Computed values

Ti3Ir2NiInAl2 (Amm2) by r²SCAN => cell volume 275.3 Å³, number of formula units Z 2
Ta2Mn (I4/mmm) by GGA-PBEsol => unit-cell volume 91.14 Å³, number of atoms in the cell 6
TiV2N (P4/nmm) by GFN1-xTB (tight binding) => volume of the unit cell 86.23 Å³, number of formula units Z 2
Mg12CuIn3 (P4/mmm) by r²SCAN => cell volume V 340.0 Å³, number of atoms in the cell 16, volume per atom 21.25 Å³
Hf2TaSi9C12 (P31m) by GGA-PBE => unit cell volume (Z = 1) 280.8 Å³
Fe2Rh2Pt5 (Fmmm) by r²SCAN => unit cell volume (Z = 4) 519.8 Å³
CuZn11Ga17 (Cm) by r²SCAN => unit-cell volume (Z = 2) 968.6 Å³
TaV2Ge2 (P4/mbm) by PET-OMAD-S (machine-learned potential) => unit cell volume (Z = 2) 145.0 Å³
B2 NiMn by GGA-PBE => unit-cell volume (2 atoms) 24.86 Å³
H5IO6 (P21/c) by r²SCAN+rVV10 => volume of the conventional unit cell (48 atoms) 427.7 Å³, volume per atom 8.910 Å³
Ge3SO6 (Cmcm) by rev-vdW-DF2 => unit cell volume (Z = 4) 593.6 Å³
Sr5Cr5O14 (R-3m) by r²SCAN+rVV10 => volume of the conventional unit cell (hexagonal axes, 72 atoms) 891.4 Å³, volume per atom 12.38 Å³
Cs3Rb5Se4 (Pm) by HSE => volume of the unit cell (12 atoms) 509.0 Å³, volume per atom 42.42 Å³
Ruddlesden-Popper Sr3Fe2O6 (I4/mmm) by PET-OMat-S (machine-learned potential) (remark: not the ground state) => volume of the conventional unit cell 315.9 Å³, number of atoms in the cell 22, volume per atom 14.36 Å³
In2Se3 (Cc) by r²SCAN+rVV10 => conventional cell volume (Z = 4) 582.0 Å³
SrUTaO6 (P-31c) by r²SCAN+U => cell volume V 280.1 Å³, number of formula units Z 2
O3-NaRhO2 (R-3m) by PET-OMAD-S (machine-learned potential) => volume of the unit cell (hexagonal axes) 128.9 Å³, number of formula units Z 3
IrAgCu2Al4 (P3m1) by HISS+SOC => cell volume V (Z = 1) 120.0 Å³
NaAgCoO2 (C2/m) by PBE+U => volume of the conventional unit cell 283.2 Å³, number of atoms in the cell 20
NaAgSc2Te2Se2 (P4/mmm) by PET-MAD-S 1.6 (machine-learned potential) => volume of the conventional unit cell 193.2 Å³, number of atoms in the cell 8, volume per atom 24.15 Å³
Mg4HfSn4GeF30 (P1) by r²SCAN => unit cell volume 554.0 Å³, number of formula units Z 1
Gd(OH)3·H2O (Pmn21) by r²SCAN+rVV10 => conventional cell volume (Z = 2) 159.2 Å³
Rh by GFN1-xTB (tight binding) => volume of the conventional unit cell 56.95 Å³, number of atoms in the cell 4
LaAgSe2 (P2/m) by r²SCAN => unit cell volume 231.5 Å³, number of atoms in the cell 8